r2SCAN gives HfZr₂PdCu₂Al₃ (Amm2) a shear modulus G of 77.6 GPa, a modulus of elasticity of 197 GPa, a Poisson's ratio of 0.27, a density ρ of 7.44 g/cm3, an incompressibility K of 140 GPa and a universal anisotropy index A^U of 0.38.
r2SCAN gives Fe₂CuAl₂ (R3̄m) a shear modulus G of 60.9 GPa, a modulus of elasticity of 160 GPa, a Poisson's ratio of 0.31, a density ρ of 6.08 g/cm3, an incompressibility K of 144 GPa and a universal anisotropy index A^U of 5.8.
r2SCAN gives ordered Hf₀.₅Zr₂.₅WRe₅ (R3m) a shear modulus G of 62 GPa and a modulus of elasticity of 173 GPa.
r2SCAN+rVV10 predicts that Cu₂ZrSe₃ (C2/m) has a shear modulus G of 26 GPa and a modulus of elasticity of 67 GPa.
r2SCAN gives TiIrPdZn (I-4m2) a shear modulus G of 82.2 GPa, a modulus of elasticity of 218 GPa, a Poisson's ratio of 0.33, a density ρ of 11.9 g/cm3, an incompressibility K of 208 GPa and a universal anisotropy index A^U of 1.0.
r2SCAN gives Zn₈Si₁₈O₄₁(BO₃)₂ (C2) a shear modulus G of 31 GPa and a modulus of elasticity of 72 GPa.
r2SCAN+rVV10 predicts that K8FeSb7S16 (C2) has a shear modulus G of 9 GPa and a modulus of elasticity of 24 GPa.
r2SCAN+U gives Ti₃NbO₈ (P2/m) a shear modulus G of 104 GPa, a modulus of elasticity of 269 GPa, a Poisson's ratio of 0.29, a density ρ of 4.67 g/cm3, an incompressibility K of 217 GPa and a universal anisotropy index A^U of 1.4.
r2SCAN+rVV10 predicts that C14H9BrN2 (P21) has a shear modulus G of 5.9 GPa, a modulus of elasticity of 15.3 GPa, a Poisson's ratio of 0.30, a density ρ of 1.76 g/cm3, an incompressibility K of 13.0 GPa and a universal anisotropy index A^U of 6.9.
r2SCAN+rVV10 predicts that GaGeTe (R-3m) has a shear modulus G of 22.7 GPa, a modulus of elasticity of 55.5 GPa, a Poisson's ratio of 0.22, a density ρ of 5.40 g/cm3, an incompressibility K of 29.4 GPa and a universal anisotropy index A^U of 1.6. Experimentally, GaGeTe (R-3m) has a density of 5.46 g/cm³ (rhombohedral, calculated from lattice parameters, X-ray).
r2SCAN+rVV10 predicts that LaBi₂Cu₂O₄S₂ (I4/mmm) has a shear modulus G of 35.7 GPa, a modulus of elasticity of 92.8 GPa, a Poisson's ratio of 0.30, a density ρ of 7.41 g/cm3, an incompressibility K of 73.8 GPa and a universal anisotropy index A^U of 0.65.
r2SCAN gives Ba₂Au₆ZnAl (R3̄m) a shear modulus G of 18.0 GPa, a modulus of elasticity of 49.6 GPa, a Poisson's ratio of 0.38, a density ρ of 10.6 g/cm3, an incompressibility K of 68.5 GPa and a universal anisotropy index A^U of 1.6.
r2SCAN predicts that La3CF5 (C2/c) has a shear modulus G of 38.7 GPa, a modulus of elasticity of 101 GPa, a Poisson's ratio of 0.30, a density ρ of 5.62 g/cm3, an incompressibility K of 86.2 GPa and a universal anisotropy index A^U of 0.07.
r2SCAN predicts that Pd₈ZnSb₂ (Immm) has a shear modulus G of 45.4 GPa, a modulus of elasticity of 124 GPa, a Poisson's ratio of 0.36, a density ρ of 10.8 g/cm3, an incompressibility K of 151 GPa and a universal anisotropy index A^U of 0.69.
r2SCAN+rVV10 predicts that Hf₄PdC₃ (P6₃/mmc) has a shear modulus G of 113 GPa and a modulus of elasticity of 287 GPa.
r2SCAN predicts that Na₃GaB₄O₉ (P2₁/m) has a shear modulus G of 34.2 GPa, a modulus of elasticity of 86.7 GPa, a Poisson's ratio of 0.27, a density ρ of 2.99 g/cm3, an incompressibility K of 60.7 GPa and a universal anisotropy index A^U of 0.90.
r2SCAN+rVV10 predicts that La3SnTe2 (Immm) has a shear modulus G of 30.6 GPa, a modulus of elasticity of 77.7 GPa, a Poisson's ratio of 0.27, a density ρ of 6.34 g/cm3, an incompressibility K of 55.8 GPa and a universal anisotropy index A^U of 2.3.
r2SCAN predicts that Hf₃GeAs₂ (Immm) has a shear modulus G of 72.9 GPa, a modulus of elasticity of 184 GPa, a Poisson's ratio of 0.26, a density ρ of 10.6 g/cm3, an incompressibility K of 130 GPa and a universal anisotropy index A^U of 1.5.
r2SCAN+D4 predicts that VZn₂ (P6/mmm) has a shear modulus G of 78 GPa and a modulus of elasticity of 189 GPa.
r2SCAN predicts that HfRuPtCu (Pmmm) has a shear modulus G of 89.2 GPa, a modulus of elasticity of 235 GPa, a Poisson's ratio of 0.32, a density ρ of 14.9 g/cm3, an incompressibility K of 214 GPa and a universal anisotropy index A^U of 1.1.
r2SCAN predicts that RhPtZn₂ (P4/mmm) has a shear modulus G of 75.4 GPa, a modulus of elasticity of 201 GPa, a Poisson's ratio of 0.33, a density ρ of 13 g/cm3, an incompressibility K of 197 GPa and a universal anisotropy index A^U of 1.0.
r2SCAN gives Ti₅Co₇ (P3̄m1) a shear modulus G of 50.1 GPa, a modulus of elasticity of 136 GPa, a Poisson's ratio of 0.36, a density ρ of 7.03 g/cm3, an incompressibility K of 163 GPa and a universal anisotropy index A^U of 1.1.
r2SCAN predicts that MoPt₂GeSi₂ (Pmc2₁) has a shear modulus G of 93.5 GPa, a modulus of elasticity of 242 GPa, a Poisson's ratio of 0.30, a density ρ of 11.3 g/cm3, an incompressibility K of 198 GPa and a universal anisotropy index A^U of 0.42.
r2SCAN+rVV10 predicts that Cs₃NbCl₈ (P6₃mc) has a shear modulus G of 6 GPa and a modulus of elasticity of 15 GPa.
r2SCAN gives ScGeSi (Cmcm) a shear modulus G of 67.6 GPa, a modulus of elasticity of 162 GPa, a Poisson's ratio of 0.20, a density ρ of 4.56 g/cm3, an incompressibility K of 86.5 GPa and a universal anisotropy index A^U of 0.58.
r2SCAN predicts that La₈CuZn₂ (C2/m) has a shear modulus G of 13.2 GPa, a modulus of elasticity of 35.1 GPa, a Poisson's ratio of 0.33, a density ρ of 6.49 g/cm3, an incompressibility K of 34.4 GPa and a universal anisotropy index A^U of 0.93.
r2SCAN+U+rVV10 gives Ti₅Sn₅O₁₄ (P1) a shear modulus G of 33 GPa and a modulus of elasticity of 84 GPa.
r2SCAN+U+rVV10 predicts that BaNi₂Fe₈O₁₃(TeO₃)₂ (R3) has a shear modulus G of 44 GPa and a modulus of elasticity of 111 GPa.
r2SCAN gives NiCu4ZnAl2 (P4/mmm) a shear modulus G of 46.7 GPa, a modulus of elasticity of 127 GPa, a Poisson's ratio of 0.36, a density ρ of 7.40 g/cm3, an incompressibility K of 150 GPa and a universal anisotropy index A^U of 6.1.
r2SCAN predicts that V₆MnNi (Pm3̄) has a shear modulus G of 102 GPa, a modulus of elasticity of 257 GPa, a Poisson's ratio of 0.26, a density ρ of 6.87 g/cm3, an incompressibility K of 181 GPa and a universal anisotropy index A^U of 0.18.
r2SCAN+rVV10 gives 2H-PbI2 (P-3m1) a shear modulus G of 7 GPa and a modulus of elasticity of 18 GPa. Experimentally, it has a shear modulus of 6.59 GPa (CdI2 type, 298 K, Hill average from single-crystal constants, Brillouin scattering).
r2SCAN+U predicts that Ni₂FeO₄ (Fd3̄m) has a shear modulus G of 56.0 GPa, a modulus of elasticity of 153 GPa, a Poisson's ratio of 0.37, a density ρ of 5.60 g/cm3, an incompressibility K of 194 GPa and a universal anisotropy index A^U of 1.2.